## ordered AlAs0.5P0.5 in R3m
DFT-PBEsol results
lowest optical phonon at the zone centre (negative if imaginary): 61.47 cm⁻¹
mean electronic relative permittivity: 8.905
long-wavelength refractive index (mean over directions): 2.984
birefringence (extraordinary less ordinary index): -0.005